formula	space group	method	largest atomic moment [μB]	magnetisation [T]	lead of parallel spins over the best other order [meV per magnetic atom]
rhombohedral TlRu(PO₄)₂	R-3	DFT (r2SCAN)	1.49	0.00	-26